DFT results

[r²SCAN+rVV10, averaged at 300 K] SnGeO4 (I-4): avg. m_h* = 7.78 m_e
[HSE] double perovskite Sr2MgUO6: calculated minimum direct energy gap = 4.04 eV, calculated band gap in the presence of spin-orbit coupling = 3.73 eV, calculated lowest direct bandgap including spin-orbit interaction = 3.74 eV